KTl₂V₃F₁₂ (space group R3̄m, No. 166) | r2SCAN+U | effective mass of electrons 7.70 mₑ
V2MoO8 (space group Cmm2) | r2SCAN+rVV10 | convex hull distance ΔE_hull 48 meV per atom | atomization energy per atom 5.82 eV/atom | calculated density 3.82 g/cm³
NbRhP (space group Pnma, No. 62) | r²SCAN | CIE 1976 lightness 77 | colour parameter a* 1 | b* value 1 | colour coordinate C* (CIELAB) 2
Y6Ga2Bi (space group Immm) | r²SCAN | magnetic moment 0.0 μB/atom
Cd3BeS4 (space group I-42m), S on Cd's site, site 2a at 0 0 0, in the growth that favours it most | r2SCAN with HSE06 band edges (remark: further charges may be stable) | formation energy for E_F in the middle of the band gap 1.71 eV
orthorhombic α-CuSCN | revTPSS | heat of formation 0.3 eV/atom
C₁₂H₇NO₃ (space group P1̄, No. 2) | r2SCAN+rVV10 | density of states effective mass for electrons 5.0 mₑ | effective density of states at the conduction band edge at 300 K 2.8e+20 cm^-3 | energy difference between the first and second conduction bands 0.12 eV | valence-band hole effective mass 8.3 mₑ | hole density-of-states effective mass 8.5 mₑ | N_v at 300 K 6.2e+20 cm^-3
gamma-SeO₂(010) surface, terminated by half a layer of O over Se (out of SeO), O (out of SeO), O, half a layer of O and Se, from the bulk band edges | HSE06 | surface ionization potential 8.8 eV
Rb4Ac3NpTe8 (space group R-3m) | r2SCAN+rVV10 | electric field gradient V_zz at Ac 6.01 ×10²¹ V/m² | quadrupole asymmetry parameter for actinium 0.35
V₄MnFe (space group C2/m, No. 12) | r²SCAN | bulk resistivity times mean free path along the axis where the product is largest 20.7 ×10⁻¹⁶ Ω m²
ordered Y₂Se₀.₂₅S₀.₇₅ (space group R3̄m, No. 166) | r2SCAN+rVV10 | elastic stiffness C11 111 GPa | elastic stiffness C12 41.0 GPa | elastic stiffness C13 41.9 GPa | elastic stiffness C33 104 GPa | elastic stiffness C44 21.5 GPa | elastic stiffness C14 5.4 GPa
Ba₂Fe₂OS₂F₂ (space group I4/mmm, No. 139), neutral V(O), 36 atoms/cell | r2SCAN+rVV10 | N(E) within ~0.4 eV of E_F 0.133 states/eV per atom | electron spin polarization in an energy window around E_F -99.01 % | net spin magnetic moment per cell 30 Bohr magnetons | largest on-site spin moment 3.396 Bohr magnetons